Computed values

formula & space group & method & result \\
\hline
KAgCl$_{2}$ & Cmcm, #63 & r²SCAN+rVV10 & electron effective mass m* 0.44 m₀ \\
Y$_{2}$TlPb$_{3}$(131) & Cmmm, #65 & r²SCAN & work function Φ 3.78 eV \\
ZrTi$_{2}$O$_{6}$ & Cm, #8 & r²SCAN & energy separation between the two highest valence bands 0.14 eV \\
La8IrPd2 & C2/m & r²SCAN & shear modulus μ 15.7 GPa; elastic modulus (E) 40.2 GPa; negative ratio of transverse to axial strain 0.28; mass per unit volume 6.96 g/cm³; bulk modulus B 29.5 GPa; A^U 0.48 \\